First-principles data

CsCdPuS3 in #63 by r2SCAN+rVV10 → effective mass of electrons 4.10 m₀
orthorhombic calcium bismuth tantalate by r²SCAN → effective mass of electrons 0.88 m₀
Li2(NH3)8Te2 in #2 by r2SCAN+rVV10 → effective mass of electrons 1.40 m₀
Tl3Ac3US8 in #166 by r2SCAN+rVV10 → effective mass of electrons 3.00 m₀
N-niobium pentoxide, +2% equibiaxial strain in (001), other strain components zero by HSE → effective mass of electrons 0.78 m₀ [lab value: Nb2O5 (α): electron mass = 4 m_e (oxygen-deficient, n-type, Seebeck effect)]
NaSn2IBr4 in C2/m by r2SCAN+rVV10 → effective mass of electrons 0.55 m₀
BiScV2O8 in #164 by r²SCAN → effective mass of electrons 1.80 m₀
C12H18IN in #4 by r2SCAN+rVV10 → effective mass of electrons 6.70 m₀
Na2Hf(BO3)2 in #148 by r²SCAN → effective mass of electrons 0.72 m₀
K2FeP2S6 in #14 by r²SCAN → effective mass of electrons 29.00 m₀
CaZrTeO6 in P-31c by r²SCAN → effective mass of electrons 1.00 m₀
ordered Sr3As0.5P1.5 in #14 by r2SCAN+rVV10 → effective mass of electrons 0.25 m₀